DFT results

## ZrRu4Si2 (Pnma)
DFT-HSE06 results
calculated least direct gap: 0.06 eV
calculated band gap with spin-orbit coupling: 0.00 eV

## Na2MnTiF8 (Cmmm)
DFT-HSE06 results
calculated least direct gap: 2.88 eV